Pt2Al3 (P-3m1) was studied in PBEsol, where its cell volume equals 79.35 Å³, its number of atoms in the cell equals 5 and its volume per atom equals 15.87 Å³.
Within r2SCAN, PtPd6Au2 (C2/m) is found to have a cell volume V (Z = 2) of 279.0 Å³.
Within PET-OMAD-S (machine-learned potential), BaSrGa2Si2 (Pmm2) is found to have a unit cell volume of 147.4 Å³, a number of formula units Z of 1 and a volume per atom of 24.56 Å³.
Within r2SCAN, Ga5ScN6 (Pmm2) is found to have a unit cell volume of 143.1 Å³, a number of atoms in the cell of 12 and a volume per atom of 11.93 Å³.